First-principles data

Calculations on SrPd(PO4)2 (space group C2/c, no. 15) with DFT (r2SCAN) yield a vibrational entropy at 50 K of 13 J/(mol K), a vibrational entropy at 100 K of 49 J/(mol K), a vibrational entropy at 200 K of 130 J/(mol K), a vibrational entropy at 298 K of 199 J/(mol K), a vibrational entropy at 600 K of 361 J/(mol K) and a vibrational entropy at 1000 K of 502 J/(mol K).
In experiments on Be3Al2Si6O18 (P6/mcc), the standard entropy is 346.7 J/(mol K) (beryl, 298.15 K). With DFT (r2SCAN), we obtain for Be3Al2Si6O18 beryl a vibrational entropy at 50 K of 9 J/(mol K), a vibrational entropy at 100 K of 55 J/(mol K), a vibrational entropy at 200 K of 194 J/(mol K), a vibrational entropy at 298 K of 339 J/(mol K), a vibrational entropy at 600 K of 708 J/(mol K) and a vibrational entropy at 1000 K of 1038 J/(mol K).
With r2SCAN+rVV10, we obtain for BiAsS3 (space group Pnma, no. 62) a vibrational entropy at 50 K of 27.5 J/(mol K), a vibrational entropy at 100 K of 68.5 J/(mol K), a vibrational entropy at 200 K of 134.0 J/(mol K), a vibrational entropy at 298 K of 179.5 J/(mol K), a vibrational entropy at 600 K of 263.5 J/(mol K) and a vibrational entropy at 1000 K of 326.5 J/(mol K).
With DFT (r2SCAN), we obtain for Sr4Mg6F19 (space group I23, no. 197) a vibrational entropy at 50 K of 58 J/(mol K), a vibrational entropy at 100 K of 206 J/(mol K), a vibrational entropy at 200 K of 499 J/(mol K), a vibrational entropy at 298 K of 731 J/(mol K), a vibrational entropy at 600 K of 1195 J/(mol K) and a vibrational entropy at 1000 K of 1554 J/(mol K).
Experimentally, HfO2 (monoclinic, P21/c) has a standard entropy of 59.4 J/(mol K) (298 K). With DFT (r2SCAN), we obtain for t-hafnium oxide (HfO2) a vibrational entropy at 50 K of 5.7 J/(mol K), a vibrational entropy at 100 K of 18.3 J/(mol K), a vibrational entropy at 200 K of 42.3 J/(mol K), a vibrational entropy at 298 K of 62.7 J/(mol K), a vibrational entropy at 600 K of 107.4 J/(mol K) and a vibrational entropy at 1000 K of 143.7 J/(mol K).
With r2SCAN+rVV10, we obtain for NaLiPb2Br6 (space group R3, no. 146) a vibrational entropy at 50 K of 108 J/(mol K), a vibrational entropy at 100 K of 229 J/(mol K), a vibrational entropy at 200 K of 384 J/(mol K), a vibrational entropy at 298 K of 480 J/(mol K), a vibrational entropy at 600 K of 652 J/(mol K) and a vibrational entropy at 1000 K of 779 J/(mol K).
With DFT (r2SCAN), we obtain for ZrVP (space group Pnma, no. 62) a vibrational entropy at 50 K of 2.1 J/(mol K), a vibrational entropy at 100 K of 13.8 J/(mol K), a vibrational entropy at 200 K of 44.1 J/(mol K), a vibrational entropy at 298 K of 68.4 J/(mol K), a vibrational entropy at 600 K of 117.0 J/(mol K) and a vibrational entropy at 1000 K of 154.2 J/(mol K).
With r2SCAN+U, we obtain for BiCrTiO6 (space group P4_2nm, no. 102) a vibrational entropy at 50 K of 8.1 J/(mol K), a vibrational entropy at 100 K of 32.4 J/(mol K), a vibrational entropy at 200 K of 97.2 J/(mol K), a vibrational entropy at 298 K of 157.5 J/(mol K), a vibrational entropy at 600 K of 291.6 J/(mol K) and a vibrational entropy at 1000 K of 400.5 J/(mol K).
With r2SCAN+rVV10, we obtain for PtGe2Te2S2 (space group C2/m, no. 12) a vibrational entropy at 50 K of 28.0 J/(mol K), a vibrational entropy at 100 K of 84.7 J/(mol K), a vibrational entropy at 200 K of 177.1 J/(mol K), a vibrational entropy at 298 K of 240.8 J/(mol K), a vibrational entropy at 600 K of 358.4 J/(mol K) and a vibrational entropy at 1000 K of 446.6 J/(mol K).
With r2SCAN+rVV10, we obtain for As2Te2S (space group P-1, no. 2) a vibrational entropy at 50 K of 42.5 J/(mol K), a vibrational entropy at 100 K of 92.0 J/(mol K), a vibrational entropy at 200 K of 162.0 J/(mol K), a vibrational entropy at 298 K of 208.0 J/(mol K), a vibrational entropy at 600 K of 292.5 J/(mol K) and a vibrational entropy at 1000 K of 355.5 J/(mol K).
Calculations on Sr2Cu2CoO2Se2 (space group I4/mmm) with DFT (r2SCAN) yield a vibrational entropy at 50 K of 42.3 J/(mol K), a vibrational entropy at 100 K of 117.9 J/(mol K), a vibrational entropy at 200 K of 235.8 J/(mol K), a vibrational entropy at 298 K of 315.9 J/(mol K), a vibrational entropy at 600 K of 465.3 J/(mol K) and a vibrational entropy at 1000 K of 578.7 J/(mol K).
With DFT (r2SCAN), we obtain for Mg7Si8O22(O2) (space group C2/m, no. 12) a vibrational entropy at 50 K of 20 J/(mol K), a vibrational entropy at 100 K of 94 J/(mol K), a vibrational entropy at 200 K of 316 J/(mol K), a vibrational entropy at 298 K of 534 J/(mol K), a vibrational entropy at 600 K of 1053 J/(mol K) and a vibrational entropy at 1000 K of 1505 J/(mol K).
Calculations on AgPb2Br5 (space group C2/c, no. 15) with r2SCAN+rVV10 yield a vibrational entropy at 50 K of 105.6 J/(mol K), a vibrational entropy at 100 K of 214.4 J/(mol K), a vibrational entropy at 200 K of 344.0 J/(mol K), a vibrational entropy at 298 K of 421.6 J/(mol K), a vibrational entropy at 600 K of 560.0 J/(mol K) and a vibrational entropy at 1000 K of 661.6 J/(mol K).
With r2SCAN+U, we obtain for CaLa2VO6 (space group P2_1/c, no. 14) a vibrational entropy at 50 K of 16 J/(mol K), a vibrational entropy at 100 K of 58 J/(mol K), a vibrational entropy at 200 K of 146 J/(mol K), a vibrational entropy at 298 K of 220 J/(mol K), a vibrational entropy at 600 K of 376 J/(mol K) and a vibrational entropy at 1000 K of 499 J/(mol K).
Calculations on BaP (space group P-62m, no. 189) with r2SCAN+rVV10 yield a vibrational entropy at 50 K of 11.6 J/(mol K), a vibrational entropy at 100 K of 31.0 J/(mol K), a vibrational entropy at 200 K of 59.0 J/(mol K), a vibrational entropy at 298 K of 77.4 J/(mol K), a vibrational entropy at 600 K of 111.2 J/(mol K) and a vibrational entropy at 1000 K of 136.4 J/(mol K).
Calculations on CaHgO2 (space group R-3m, no. 166) with DFT (r2SCAN) yield a vibrational entropy at 50 K of 15.2 J/(mol K), a vibrational entropy at 100 K of 37.6 J/(mol K), a vibrational entropy at 200 K of 77.6 J/(mol K), a vibrational entropy at 298 K of 108.4 J/(mol K), a vibrational entropy at 600 K of 171.2 J/(mol K) and a vibrational entropy at 1000 K of 220.8 J/(mol K).
When PbTiO3 (distorted CaTiO3 type, P4mm) is measured, the standard entropy is 26.75 cal/(mol K) (298 K). With r2SCAN+rVV10, we obtain for lead titanate (PbTiO3) (space group R-3, no. 148) a vibrational entropy at 50 K of 14.5 J/(mol K), a vibrational entropy at 100 K of 37.5 J/(mol K), a vibrational entropy at 200 K of 80.5 J/(mol K), a vibrational entropy at 298 K of 116.5 J/(mol K), a vibrational entropy at 600 K of 193.0 J/(mol K) and a vibrational entropy at 1000 K of 254.0 J/(mol K).
With DFT (r2SCAN), we obtain for Zn3Mo2O9 (space group P2_1/m, no. 11) a vibrational entropy at 50 K of 34 J/(mol K), a vibrational entropy at 100 K of 102 J/(mol K), a vibrational entropy at 200 K of 230 J/(mol K), a vibrational entropy at 298 K of 328 J/(mol K), a vibrational entropy at 600 K of 535 J/(mol K) and a vibrational entropy at 1000 K of 703 J/(mol K).
Calculations on CaPtIn (space group Pnma, no. 62) with DFT (r2SCAN) yield a vibrational entropy at 50 K of 18.3 J/(mol K), a vibrational entropy at 100 K of 50.1 J/(mol K), a vibrational entropy at 200 K of 94.8 J/(mol K), a vibrational entropy at 298 K of 123.3 J/(mol K), a vibrational entropy at 600 K of 174.9 J/(mol K) and a vibrational entropy at 1000 K of 212.7 J/(mol K).
With DFT (r2SCAN), we obtain for NaLi3GeO4 (space group I4_1/a, no. 88) a vibrational entropy at 50 K of 8.1 J/(mol K), a vibrational entropy at 100 K of 36.0 J/(mol K), a vibrational entropy at 200 K of 100.8 J/(mol K), a vibrational entropy at 298 K of 160.2 J/(mol K), a vibrational entropy at 600 K of 291.6 J/(mol K) and a vibrational entropy at 1000 K of 400.5 J/(mol K).
Calculations on lanthanum oxysulfide (La2O2S) (space group P6_3/mmc, no. 194) with DFT (r2SCAN) yield a vibrational entropy at 50 K of 10.0 J/(mol K), a vibrational entropy at 100 K of 38.0 J/(mol K), a vibrational entropy at 200 K of 93.0 J/(mol K), a vibrational entropy at 298 K of 134.5 J/(mol K), a vibrational entropy at 600 K of 216.0 J/(mol K) and a vibrational entropy at 1000 K of 278.5 J/(mol K).
With DFT (r2SCAN), we obtain for Be2SnSiP4 (space group I-4, no. 82) a vibrational entropy at 50 K of 8.8 J/(mol K), a vibrational entropy at 100 K of 35.2 J/(mol K), a vibrational entropy at 200 K of 98.4 J/(mol K), a vibrational entropy at 298 K of 154.4 J/(mol K), a vibrational entropy at 600 K of 276.0 J/(mol K) and a vibrational entropy at 1000 K of 373.6 J/(mol K).
Calculations on KZnAs (space group P-6m2, no. 187) with r2SCAN+rVV10 yield a vibrational entropy at 50 K of 15.3 J/(mol K), a vibrational entropy at 100 K of 44.7 J/(mol K), a vibrational entropy at 200 K of 87.9 J/(mol K), a vibrational entropy at 298 K of 115.8 J/(mol K), a vibrational entropy at 600 K of 167.1 J/(mol K) and a vibrational entropy at 1000 K of 204.9 J/(mol K).
Calculations on 2H delafossite YCuO2 with DFT (r2SCAN) yield a vibrational entropy at 50 K of 10.0 J/(mol K), a vibrational entropy at 100 K of 30.4 J/(mol K), a vibrational entropy at 200 K of 67.6 J/(mol K), a vibrational entropy at 298 K of 97.6 J/(mol K), a vibrational entropy at 600 K of 159.6 J/(mol K) and a vibrational entropy at 1000 K of 208.4 J/(mol K).